First-principles data

CrPSeS3 [C2/m, #12] by r2SCAN+rVV10 => vib. entropy (50 K) 12.6 J/(mol K), vib. entropy (100 K) 43.8 J/(mol K), vib. entropy (200 K) 105.6 J/(mol K), vib. entropy (298 K) 153.6 J/(mol K), vib. entropy (600 K) 249.6 J/(mol K), vib. entropy (1000 K) 324.0 J/(mol K)
Zr3Co2CuAl3 [P-62m, #189] by DFT (r2SCAN) => hull distance 0.0 meV per atom, E_coh per atom 5.10 eV/atom, DOS at the Fermi level 0.23 per eV per atom, bare electronic specific heat coefficient γ 4.95 mJ/(mol K²), density 6.16 g/cm³
Rh3AuGa2 [P4/mmm, #123] by DFT (r2SCAN) => hull distance 12 meV per atom, E_coh per atom 4.72 eV/atom, DOS at the Fermi level 0.47 per eV per atom, bare electronic specific heat coefficient γ 6.66 mJ/(mol K²), density 12.5 g/cm³, heat of formation with spin-orbit effects included -0.482 eV/atom
Cu3AgZn4 [P4/mmm, #123] by DFT (r2SCAN) => hull distance 41 meV per atom, E_coh per atom 2.62 eV/atom, DOS at the Fermi level 0.24 per eV per atom, bare electronic specific heat coefficient γ 4.48 mJ/(mol K²), density 8.78 g/cm³
Ti2Ni2Sn [P42/mnm, #136] by DFT (r2SCAN) => vib. entropy (50 K) 9.0 J/(mol K), vib. entropy (100 K) 42.0 J/(mol K), vib. entropy (200 K) 106.0 J/(mol K), vib. entropy (298 K) 150.5 J/(mol K), vib. entropy (600 K) 234.5 J/(mol K), vib. entropy (1000 K) 298.0 J/(mol K)
1T-chromium diselenide (CrSe2) by r2SCAN+rVV10 => hull distance 43 meV per atom, E_coh per atom 3.70 eV/atom, DOS at the Fermi level 0.49 per eV per atom, bare electronic specific heat coefficient γ 3.51 mJ/(mol K²), density 5.74 g/cm³
Sc2WAl3 [R-3m, #166] by PBEsol, quasi-harmonic to first order, at constant pressure, with the electrons' part, if any => PBEsol specific heat at constant pressure at room temperature 139.8 J/(mol K)
Ca2IrCu3 [R-3m, #166] by DFT (r2SCAN) => hull distance 0.0 meV per atom, E_coh per atom 4.10 eV/atom, DOS at the Fermi level 0.33 per eV per atom, bare electronic specific heat coefficient γ 4.68 mJ/(mol K²), density 7.65 g/cm³, heat of formation with spin-orbit effects included -0.262 eV/atom
Cu2Fe3P6TeO24 [P1, #1] by r2SCAN+U => hull distance 63 meV per atom, DOS at the Fermi level 0.30 per eV per atom, bare electronic specific heat coefficient γ 25.6 mJ/(mol K²), density 3.71 g/cm³, heat of formation with spin-orbit effects included -1.969 eV/atom
MgZr4Se8 [C2/m, #12] by DFT (r2SCAN) => hull distance 6 meV per atom, E_coh per atom 5.00 eV/atom, DOS at the Fermi level 0.38 per eV per atom, bare electronic specific heat coefficient γ 11.7 mJ/(mol K²), density 5.28 g/cm³
amorphous HfO2-Ta2O5 (molar ratio 66.7:33.3) by r2SCAN+rVV10 (remark: a learned potential made the glass) => vibrational entropy at 300 K 2.42 k_B per atom, ZPE 70.4 meV per atom
YNi2Zn9 [I41/amd, #141] by DFT (r2SCAN) => hull distance 25 meV per atom, E_coh per atom 2.51 eV/atom, DOS at the Fermi level 0.56 per eV per atom, bare electronic specific heat coefficient γ 15.8 mJ/(mol K²), density 7.61 g/cm³
Sr2RhPt3Ge4 [P-4m2, #115] by DFT (r2SCAN) => hull distance 13 meV per atom, E_coh per atom 5.00 eV/atom, DOS at the Fermi level 0.45 per eV per atom, bare electronic specific heat coefficient γ 10.6 mJ/(mol K²), density 9.90 g/cm³, heat of formation with spin-orbit effects included -0.830 eV/atom
LAH (LiAlH4) [P21/c, #14] by r2SCAN, harmonic => upper bound over lower bound of the lowest forbidden phonon frequency range (DFT-r2SCAN, 1 if there is none) 1.03, E_ZPE (r2SCAN) 154.0 meV per atom, S_vib(298 K, r2SCAN) 52.8 J/(mol K)
CaCu4P2 [P21/c] by r2SCAN, harmonic => upper bound over lower bound of the lowest forbidden phonon frequency range (DFT-r2SCAN, 1 if there is none) 1.09, E_ZPE (r2SCAN) 33.2 meV per atom, S_vib(298 K, r2SCAN) 231.0 J/(mol K)
Nb2In [I4/mmm, #139] by DFT (r2SCAN) => hull distance 43 meV per atom, E_coh per atom 5.14 eV/atom, DOS at the Fermi level 0.68 per eV per atom, bare electronic specific heat coefficient γ 4.83 mJ/(mol K²), density 8.59 g/cm³
chromium antimony triselenide (CrSbSe3) [Pnma, #62] by r2SCAN+rVV10 => vib. entropy (50 K) 24.0 J/(mol K), vib. entropy (100 K) 67.0 J/(mol K), vib. entropy (200 K) 136.0 J/(mol K), vib. entropy (298 K) 181.5 J/(mol K), vib. entropy (600 K) 266.5 J/(mol K), vib. entropy (1000 K) 329.5 J/(mol K)
Pa2SbN2 [I4/mmm, #139] by DFT (r2SCAN) => hull distance 0.0 meV per atom, E_coh per atom 6.70 eV/atom, DOS at the Fermi level 0.21 per eV per atom, bare electronic specific heat coefficient γ 2.50 mJ/(mol K²), density 10.68 g/cm³, heat of formation with spin-orbit effects included -1.750 eV/atom
TiCd [P4/nmm, #129] by PBEsol+DMFT => Sommerfeld coefficient γ 3.622 mJ/(mol K²)
CrMnRh6 [P-6m2, #187] by DFT (r2SCAN) => hull distance 22 meV per atom, E_coh per atom 5.09 eV/atom, DOS at the Fermi level 0.99 per eV per atom, bare electronic specific heat coefficient γ 18.72 mJ/(mol K²), density 11.04 g/cm³
SrCrCoP2 [I-4m2, #119] by DFT (r2SCAN) => hull distance 0.0 meV per atom, E_coh per atom 4.19 eV/atom, DOS at the Fermi level 0.42 per eV per atom, bare electronic specific heat coefficient γ 4.95 mJ/(mol K²), density 4.90 g/cm³
SrSeBr [Cmce, #64] by r2SCAN+rVV10 => hull distance 50 meV per atom, E_coh per atom 4.00 eV/atom, DOS at the Fermi level 0.17 per eV per atom, bare electronic specific heat coefficient γ 1.17 mJ/(mol K²), density 4.53 g/cm³
ScCuGa [P-62m, #189] by DFT (r2SCAN) => hull distance 28 meV per atom, E_coh per atom 4.12 eV/atom, DOS at the Fermi level 0.32 per eV per atom, bare electronic specific heat coefficient γ 2.25 mJ/(mol K²), density 6.13 g/cm³
Rh3Ir4 [I4/mmm, #139] by DFT (r2SCAN) => hull distance 9 meV per atom, E_coh per atom 6.42 eV/atom, DOS at the Fermi level 0.93 per eV per atom, bare electronic specific heat coefficient γ 15.26 mJ/(mol K²), density 18.26 g/cm³, heat of formation with spin-orbit effects included -0.025 eV/atom